DFT-LDA predicts that VPtS4 [P-3m1] (remark: another spin order may be lower) has a net moment per formula unit of 1.03 μB.

r2SCAN meta-GGA predicts that GeP2 [Pnma] has a net magnetic moment of 0.00 μB per formula unit.

DFT-LDA gives 1T-VTe2 a total magnetic moment of 0.23 μB per formula unit.

r2SCAN meta-GGA predicts that LaSiP3 [Pna21] has a magnetic moment per formula unit of 0.00 μB.

DFT (PBE) gives WCrO4 [Immm] a magnetic moment of 0.00 μB per formula unit.

WC gives Mn3Cu3HgAl5 [P4mm] (remark: another spin order may be lower) a total magnetic moment of 6.50 μB/formula unit.

r2SCAN meta-GGA predicts that ZrCd [Pmma] has a total magnetization per formula unit of 0.00 μ_B.

r2SCAN meta-GGA predicts that Ba2SnGeO6 [Fm-3m] has a total spin moment of 0.00 μB per formula unit.

HSE06 hybrid DFT predicts that MnFe2PtPd2 [P4mm] has a total spin moment of 0.00 μB per formula unit.

DFT (PBEsol) predicts that La3InC [Pm-3m] has a total magnetic moment per formula unit of 0.00 μB.

r2SCAN+U predicts that goethite (FeO(OH)) has a total spin moment per formula unit of 0.00 μB.

rev-vdW-DF2 predicts that AgPS [Pnma] has a magnetic moment of 0.00 μB/formula unit.

r2SCAN meta-GGA gives CsZn3ScSe5 [R3m] a total spin moment of 0.00 μB/formula unit.

r2SCAN+rVV10 gives CdHCl3 [P21/m] a total magnetization per formula unit of 0.00 μ_B.

r2SCAN meta-GGA gives NiSi3P3 [Imm2] a net magnetic moment of 0.00 μB per formula unit.

r2SCAN meta-GGA gives Pd2Au7 [P-31m] a net moment of 0.00 μB/formula unit.